compound  space group  system  theory  remark  result
tetragonal Zr2Pt9Ge  P4/mmm  -  DFT-r2SCAN  -  Fermi-level density of states 0.22 per eV per atom
orthorhombic AgInSnSe4  Imma  -  r²SCAN+rVV10  -  C11 91.8 GPa; C12 36.0 GPa; C13 56.5 GPa; C22 97.9 GPa; C23 57.4 GPa; C33 73.0 GPa
trigonal BaInVF6  P3m1  -  r²SCAN+U  -  C11 81.6 GPa; C12 42.1 GPa; C13 29.9 GPa; C33 58.1 GPa; C44 20.6 GPa; C14 -2.0 GPa
orthorhombic Y3Ni4Ge2Si2  Immm  -  DFT-r2SCAN  -  average Bader charge of Y 1.65 e; average Bader charge of Ni -0.46 e; average Bader charge of Ge -1.21 e; average Bader charge of Si -0.36 e
Hf2AlSn  P21/m  -  DFT-r2SCAN  -  absorptive part ε2 of the interband dielectric function averaged from 800 to 2500 nm 23
trigonal Ba3Hf2SnO9  P-3m1  -  PET-OMAD-S (machine-learned potential)  -  lowest zone-centre optic mode frequency (negative when imaginary) 88.72 cm-1; lattice thermal conductivity at room temperature, averaged over x, y and z 5.579 W m-1 K-1; lattice thermal conductivity perpendicular to the c axis at room temperature 5.691 W m-1 K-1; lattice thermal conductivity κL along c at room temperature 5.356 W m-1 K-1; directionally averaged lattice thermal conductivity at room temperature without isotope scattering 5.600 W m-1 K-1
orthorhombic PrRhC2  Amm2  -  r²SCAN+SOC  The undoped crystal's own electrons and holes change the coefficient by 10 μV/K or more up to 10²¹ per cm³ at 300 K, up to 10²¹ at 600 K and up to 10²¹ at 900 K, and the second set's often at heavier doping and lower temperature too. Those values, of which some even have their sign reversed, hang on the overlap, and on giving electrons and holes the same relaxation time. r2SCAN can close a real gap  intrinsic c-axis thermopower at room temperature 14 μV K⁻¹; intrinsic c-axis thermopower at 600 K 28 μV K⁻¹; intrinsic c-axis thermopower at 900 K 42 μV K⁻¹
tetragonal C6H8FNO2  P41  -  r²SCAN+rVV10  -  electric field gradient (EFG) Vzz at nitrogen nuclei -8.00 ×10²¹ V/m²; ηQ(N) 0.55; N quadrupolar coupling constant CQ (absolute value) 3.95 MHz; highest ν_NQR(N) 3.51 MHz; electric field gradient (EFG) Vzz at fluorine nuclei 27.2 ×10²¹ V/m²; ηQ(F) 0.04
tetragonal TmZn12  I4/mmm  -  DFT-r2SCAN  -  avg. Bader vol. (Tm) 16.4 Å³; avg. Bader vol. (Zn) 14.8 Å³
rhombohedral Zn2TiWO6  R3  -  r²SCAN+U shifted to the HSE06 gap  -  long-wavelength limit of the optical refractive index n∞ 2.53; optical dielectric constant 6.39; refractive index at a wavelength of 589 nm 2.17; optical anisotropy Δn in the long-wavelength limit 0.040; refractive-index anisotropy at 589 nm 0.363; direct-transition absorption onset at α = 1 × 10⁴ cm⁻¹ 1.27 eV
orthorhombic Ba3Pd2As2  Immm  -  r²SCAN+rVV10  -  bulk modulus K 46 GPa
sigma-Ni2P2O7  P21/c  at 300 K  r²SCAN+U  -  median phonon mean free path for heat conduction 23 nm; median vg of heat-carrying phonons 3.6 km s⁻¹; median relaxation time of heat-carrying phonons 5.1 ps
orthorhombic TiNb4Sn  Cmmm  -  DFT-r2SCAN  -  ωp 3.23 eV; Fermi-surface rms average of vF 3.29 ×10⁵ m/s; product of electrical resistivity ρ and carrier mean free path λ 16.5 ×10⁻¹⁶ Ω m²; min. plasma freq. 2.70 eV; largest intraband plasma frequency 4.03 eV; product of resistivity and electron mean free path along the most favourable axis 11.1 ×10⁻¹⁶ Ω m²
tetragonal Hf4CoCu  P4/mmm  -  r²SCAN+SOC  -  magnetocrystalline anisotropy K -1.43 MJ/m³; magnetic anisotropy ΔE -0.97 meV per magnetic atom; total spin magnetisation (μ₀M_spin) 0.13 T
cubic Y6In2N  Fm-3m  -  DFT-r2SCAN  -  partial DOS of Y 4d states at EF per eV and Y atom 1.04; partial DOS of In 5s states at EF per eV and In atom 0.005; partial DOS of In 5p states at EF per eV and In atom 0.18; partial DOS of N 2p states at EF per eV and N atom 0.14
tetradymite (Bi2Te2S)  -  +1.12% [1-100]/[0001] shear strain  rVV10  -  lowest zone-centre optic mode frequency (negative when imaginary) 34.79 cm-1